First-principles data

compound  space group  case  functional  result
SrSF  Cmce  electron carriers  r²SCAN+SOC  Seebeck coefficient at 600 K (doping 1e+18 per cm³) -786 μV/K; Seebeck coefficient at 600 K (doping 1e+19 per cm³) -588 μV/K; Seebeck coefficient at 600 K (doping 1e+20 per cm³) -389 μV/K; Seebeck coefficient at 600 K (doping 1e+21 per cm³) -185 μV/K
Ti(IO3)4  P-1  electron carriers  r²SCAN+SOC  Seebeck coefficient at 600 K (doping 1e+18 per cm³) -623 μV/K; Seebeck coefficient at 600 K (doping 1e+19 per cm³) -426 μV/K; Seebeck coefficient at 600 K (doping 1e+20 per cm³) -241 μV/K; Seebeck coefficient at 600 K (doping 1e+21 per cm³) -108 μV/K
LaAlTe2  Pm  holes  HSE06+SOC  Seebeck coefficient at 600 K (doping 1e+18 per cm³) 413 μV/K; Seebeck coefficient at 600 K (doping 1e+19 per cm³) 236 μV/K; Seebeck coefficient at 600 K (doping 1e+20 per cm³) 108 μV/K
Rb3BAs2  C2/c  holes  HSE06+SOC  Seebeck coefficient at 600 K (doping 1e+18 per cm³) 681 μV/K; Seebeck coefficient at 600 K (doping 1e+19 per cm³) 483 μV/K; Seebeck coefficient at 600 K (doping 1e+20 per cm³) 289 μV/K; Seebeck coefficient at 600 K (doping 1e+21 per cm³) 115 μV/K